DFT results

trigonal K₂SiH₆ (112̄0), 5.3 Å thick layer by DFT-HSE06 -> distance between the film's outermost nuclei 4.431 Å, shortest distance between two atoms 1.552 Å